{"compound": "ZnLa", "space_group": "Pm-3m", "method": "r2SCAN meta-GGA", "bulk modulus [GPa]": 49}
{"compound": "cubic gallium monoarsenide", "system": "at a pressure of 4 GPa", "measured": "GaAs (zincblende, F-43m) at ambient pressure: bulk modulus 78.9 GPa (low-temperature limit)", "method": "DFT (PBEsol)", "bulk modulus [GPa]": 88}
{"compound": "MgCd", "space_group": "Pmma", "method": "r2SCAN meta-GGA", "bulk modulus [GPa]": 51}
{"compound": "GdTa4C5", "space_group": "C2/m", "method": "r2SCAN meta-GGA", "bulk modulus [GPa]": 267}
{"compound": "CuGaS2", "space_group": "R-3m", "measured": "CuGaS2 (gallite, I-42d): bulk modulus 96 GPa (isothermal, static compression)", "method": "DFT (PBEsol)", "bulk modulus [GPa]": 77}
{"compound": "rocksalt silver monochloride", "system": "at a pressure of 4 GPa", "measured": "AgCl (Fm-3m) at ambient pressure: bulk modulus 43.9 GPa", "method": "PET-OMAD-S (machine-learned potential)", "bulk modulus [GPa]": 75}
{"compound": "HoFeBS", "space_group": "P4/nmm", "system": "spin-unpolarized", "method": "DFT (PBE)", "bulk modulus [GPa]": 92}
{"compound": "LaAuSn", "space_group": "Pnma", "method": "r2SCAN meta-GGA", "bulk modulus [GPa]": 58}
{"compound": "half-Heusler TaRuSb", "method": "PET-OMAD-S (machine-learned potential)", "bulk modulus [GPa]": 192}
{"compound": "BC2N", "space_group": "R3m", "measured": "BC2N (cubic): bulk modulus 282 GPa", "method": "DFT (PBE)", "bulk modulus [GPa]": 390}
{"compound": "ferroelectric LiNbO3", "space_group": "R3c", "system": "at 8 GPa", "measured": "LiNbO3 (R3c) at ambient pressure: bulk modulus 112 GPa", "method": "PET-OMAD-S (machine-learned potential)", "bulk modulus [GPa]": 145}
{"compound": "Mo3N2", "space_group": "I4/mmm", "method": "DFT (PBE)", "bulk modulus [GPa]": 312}
{"compound": "orthorhombic indium(II) sulfide", "method": "r²SCAN+rVV10", "bulk modulus [GPa]": 34}
{"compound": "Pb2RuNbO6", "space_group": "P4/mbm", "method": "MACE-MPA-0 (machine-learned potential)", "bulk modulus [GPa]": 157}
{"compound": "CoSiP", "space_group": "Pmn2_1", "method": "r2SCAN meta-GGA", "bulk modulus [GPa]": 169}
{"compound": "GdLuSc2Al4", "space_group": "P4/mmm", "method": "r2SCAN meta-GGA", "bulk modulus [GPa]": 73}